First-principles data

Task: estimate the r2SCAN result for Al3O3N (space group #166).
Answer: net spin moment 0.0 μB per atom

Task: estimate the AK13 result for Mn3Mg2STe4 (space group #160) (remark: not the ground state).
Answer: net spin moment 1.5 μB per atom

Task: estimate the r2SCAN result for Fe7Pd6 (space group #55).
Answer: net spin moment 1.7 μB per atom

Q: What does r2SCAN give for TaVAl2 (space group P4/mmm)?
A: The net spin moment is 0.0 μB per atom.

Task: estimate the r2SCAN result for SrYIn (space group #62).
Answer: net spin moment 0.0 μB per atom

Q: What does r2SCAN give for HfTi10MnB24 (space group Cmmm) (remark: the magnetic order is undecided)?
A: The net spin moment is 0.1 μB per atom.

Task: estimate the HSE06+D3 result for Bi15O16Te2Cl15 (space group #99).
Answer: net spin moment 0.0 μB per atom

Q: What does r2SCAN give for CaEuAl3O7 (space group #4)?
A: The net spin moment is 0.5 μB per atom.

Task: estimate the r2SCAN result for Na2CuNiF6 (space group #14).
Answer: net spin moment 0.0 μB per atom

Q: What does mBEEF give for RhCo2Ni2Al5 (space group #123)?
A: The net spin moment is 0.1 μB per atom.

Q: What does r2SCANh give for Bi12Sc11InO48 (space group C2)?
A: The net spin moment is 0.0 μB per atom.

Q: What does r2SCAN+U give for HoCu3CrTi3O12 (space group P2/c) (remark: 4f moments left out)?
A: The net spin moment is 0.0 μB per atom.

Q: What does rMS-RPBEl give for YReNi4 (space group #216)?
A: The net spin moment is 0.6 μB per atom.

Q: What does r2SCAN+rVV10 give for CdIn4Sb4S (space group I-4)?
A: The net spin moment is 0.0 μB per atom.

Q: What does r2SCAN give for Zr2Ni12P7 (space group #174)?
A: The net spin moment is 0.0 μB per atom.

Q: What does vdW-DF-C09 give for Ir5CoAl4 (space group #123)?
A: The net spin moment is 0.3 μB per atom.

Task: estimate the HSE03 result for a (1 0 0)-oriented surface of stannite Cu2FeSnS4 (10.8 Å thick) (remark: not the ground state).
Answer: net spin moment 0.5 μB per atom

Task: estimate the r2SCAN+rVV10 result for La3AsN (space group #12).
Answer: net spin moment 0.0 μB per atom

Task: estimate the r2SCAN result for ScMg3Si4 (space group #25).
Answer: net spin moment 0.0 μB per atom

Q: What does r2SCAN give for Sr2Ca7 (space group P-62m)?
A: The net spin moment is 0.1 μB per atom.

Task: estimate the r2SCAN+rVV10 result for CsGaS2-mC16.
Answer: net spin moment 0.0 μB per atom

Q: What does r2SCAN+rVV10 give for Fe3TaSe5 (space group #7)?
A: The net spin moment is 0.0 μB per atom.

Q: What does r2SCAN give for Fe3Pd5 (space group #123) (under uniaxial strain of -1.6% in the [100] direction)?
A: The net spin moment is 1.4 μB per atom.

Task: estimate the r2SCAN result for Ba4Pu3MoO12 (space group #229).
Answer: net spin moment 0.3 μB per atom

Task: estimate the r2SCAN result for MnSiN2 (space group #33).
Answer: net spin moment 0.0 μB per atom

Q: What does r2SCAN give for BaMn2PAs (space group #107)?
A: The net spin moment is 0.8 μB per atom.

Q: What does r2SCAN give for Hf2S (space group P63/mmc)?
A: The net spin moment is 0.0 μB per atom.

Task: estimate the HSEsol result for RhNbO4 (space group Pna21).
Answer: net spin moment 0.0 μB per atom

Q: What does BEEF-vdW give for mawsonite (Cu6Fe2SnS8) (remark: not the ground state)?
A: The net spin moment is 0.4 μB per atom.

Task: estimate the r2SCAN+U result for LiMnPaO5 (space group #15).
Answer: net spin moment 0.4 μB per atom

Task: estimate the r2SCAN result for Nb2PdSn2 (space group #74).
Answer: net spin moment 0.0 μB per atom

Q: What does r2SCAN+U give for Ra2ZnPuO6 (space group #71)?
A: The net spin moment is 0.0 μB per atom.